- Sc₆CoPt₅ (Cmmm, #65): r2SCAN bare plasma frequency ωpl 4.50 eV, rms Fermi velocity ⟨v_F²⟩^(1/2) 5.59 ×10⁵ m/s, product of electrical resistivity ρ and carrier mean free path λ 14.8 ×10⁻¹⁶ Ω m², ħω_p,min 3.96 eV, ωp,max 5.20 eV, electrical resistivity times electron mean free path (ρ·λ) for transport along the best axis 11.2 ×10⁻¹⁶ Ω m²
- Co₃Al₂B₂ (Cmmm, #65): r2SCAN r²SCAN-calculated μ_0M_s 0.38 T, self-consistent r2SCAN anisotropy field 1.1 T, (BH)max upper limit (r2SCAN, self-consistent) 29 kJ/m³, self-consistent magnetic hardness factor κ at the r2SCAN level 1.19
- Na₃Sn₂ClF₆ (R3̄c, #167): r2SCAN convex hull distance ΔE_hull 0.0 meV atom⁻¹, cohesive energy Ec 3.93 eV/atom, crystal density 3.73 g/cm^3, SOC-corrected formation energy -2.568 eV/atom
- LiAc(CO₃)₂ (C2/c, #15): r2SCAN atomic volume 12.0 Å^3/atom
- YAgSi (P6̄2m, #189): r2SCAN modulus of rigidity (G) 59 GPa, Young's modulus E 147 GPa
- AgMg₂F₅ (Cmcm, #63), electron carriers: HSE06 with spin–orbit coupling Seebeck coefficient at 600 K and a carrier concentration of 1e+18 cm⁻³ -512 uV/K, Seebeck coefficient at 600 K and a carrier concentration of 1e+19 cm⁻³ -316 uV/K, Seebeck coefficient at 600 K and a carrier concentration of 1e+20 cm⁻³ -139 uV/K
- La3SnO (Pm-3m), +0.8% biaxial strain in the (001) plane: HSE06 lowest optical phonon frequency at Γ (imaginary shown as negative) 90.10 cm⁻¹
- Ca₃Cu₂Au₉ (Immm, #71): r2SCAN electronic density of states at the Fermi level N(EF) 0.23 per eV per atom
- CsLiI2 (P4/nmm), +1.5% uniaxial strain along [001]: r2SCAN lowest optical phonon frequency at Γ (imaginary shown as negative) 21.86 cm⁻¹, mean electronic dielectric constant ε∞ 3.003, directionally averaged long-wavelength refractive index 1.733, ne − no -0.039
- zinc-blende InP (F-43m), Cd on In's site next to a vacancy of In: HSE06 (remark: Cd_In–v_In can rearrange into a lower defect; at or just beyond a band edge in HSE06) ε(3−/4−) − Ev 1.45 eV, Ec − ε(3−/4−) -0.10 eV
- Mo2Si4O7(PO4)4 (P-1), at 300 K: r²SCAN+U constant-volume heat capacity 1.86 MJ/(m³ K)
- hcp Re (P63/mmc): PBEsol with spin–orbit coupling Drude plasma energy 6.4 eV, r.m.s. band velocity at the Fermi level 0.59 ×10⁶ m/s, ħω_ln 17 meV, ħω̄_2 18 meV, EPC constant λ × second moment of the phonon energy ⟨ω²⟩ 160 meV², energy below which phonons contribute 50% of the EPC constant λ 16 meV